Simulation summary

DFT-PBEsol gives CdHg2Te3 (space group Cc, no. 9) a unit cell volume (24 atoms) of 825.4 Å³. r²SCAN+rVV10 predicts that HOTl (space group P213, no. 198) has a unit cell volume of 189.8 Å³ and a number of formula units Z of 4. DFT (r2SCAN) gives CrSn2 (space group P6222, no. 180) (remark: not the ground state) a unit cell volume (Z = 3) of 201.7 Å³. DFT (r2SCAN) gives CsBe4P3 (space group P4/mmm) a unit cell volume of 137.1 Å³ and a number of formula units Z of 1. hybrid DFT (HSE06) gives C2In2TaZr3 (space group P3m1, no. 156) a unit cell volume (8 atoms) of 139.5 Å³ and a volume per atom of 17.44 Å³. MS-PBEl gives PtTa (space group P4/nmm, no. 129) a unit cell volume of 65.80 Å³ and a number of atoms in the cell of 4. DFT (r2SCAN) predicts that CuLi9Na2O36V12 (space group C2, no. 5) has a unit cell volume (Z = 2) of 1499 Å³. LDA+U predicts that Hg2MgPb2S5 (space group Imm2, no. 44) has a unit cell volume (Z = 2) of 547.8 Å³. DFT (r2SCAN) gives F2FeO3 (space group P63/mmc, no. 194) a unit cell volume (12 atoms) of 174.7 Å³. DFT (r2SCAN) gives NaAl(CO3)(OH)2 (space group Imma) a unit cell volume (40 atoms) of 389.6 Å³. hybrid DFT (HSE06) predicts that B2Co3Y (space group P6/mmm, no. 191) has a unit cell volume (Z = 1) of 63.05 Å³. MACE-MPA-0 (machine-learned potential) predicts that AcCuOSe (space group P4/nmm, no. 129) has a unit cell volume (8 atoms) of 158.8 Å³.